DFT results

ZnGaAl₆ (P4/mmm) by r²SCAN => nearest-neighbour spacing d(Al–Al) 2.80 angstrom, shortest Zn–Al bond length 2.80 angstrom, shortest Ga–Al bond length 2.82 angstrom
Mg₂Cd₃ZnS₆ (C222) by r²SCAN (remark: without LO-TO splitting) => highest-frequency Γ mode without LO–TO splitting 361 cm⁻¹
MgCl₂(0001)/hexagonal MoS₂(0001) interface by r2SCAN+rVV10 => work per unit area to separate the interface into two free surfaces 0.22 J m⁻², shortest nearest-neighbour distance across the interface 3.53 angstrom, interfacial dipole -0.05 eV
MoMn₂B₄ (Immm) by PBEsol => electron-phonon resistivity at 300 K 13 μΩ-cm